DFT results

According to DFT-PBEsol, In₆As₅Sb (Pmm2, No. 25) has a volume of the unit cell (12 atoms) of 350.6 Å³ and a volume per atom of 29.22 Å³.
At the PET-OMAD-S (machine-learned potential) level, SnCSi₆ (P4̄2m, No. 111) shows a volume of the unit cell (Z = 1) of 148.2 Å³ and a volume per atom of 18.52 Å³.
At the r²SCAN+rVV10 level, LaIrO₄ (P2₁/c, No. 14) shows a volume of the unit cell (Z = 4) of 312.7 Å³ and a volume per atom of 13.03 Å³.
At the DFT-r2SCAN level, Nb₃WCN₂ (Imm2, No. 44) shows a volume of the unit cell (14 atoms) of 165.1 Å³.
According to DFT-r2SCAN, BaMgGa₃ (I4̄m2, No. 119) has a volume of the unit cell of 237.0 Å³ and a number of formula units Z of 2.
At the SevenNet-l3i5 (machine-learned potential) level, Pb₂ZrTiO₆ (P4/mmm, No. 123) shows a volume of the unit cell (10 atoms) of 137.0 Å³ and a volume per atom of 13.70 Å³.
According to DFT-r2SCAN, Pt₃P₂ (R3̄m, No. 166) has a volume of the unit cell (hexagonal axes, 15 atoms) of 262.3 Å³.
At the PET-OMat-S (machine-learned potential) level, La2Au3Sn6 (I4mm) shows a volume of the unit cell of 581.6 Å³ and a number of atoms in the cell of 22.